We ran DFT (PBEsol) on LaZn2 [Imma] (+0.75% biaxial strain in the (010) plane) and found that its longest distance from Zn to its first shell of neighbours is 2.753 Å and its strain normal to the (010) plane is -0.665 %.
When Zn₃Cd₂Mg₃O₈ [No. 8] (at a pressure of 12 GPa) is calculated with DFT (r2SCAN), the longest distance from Zn to its first shell of neighbours is 1.960 Å and the change in volume is -7.708 %.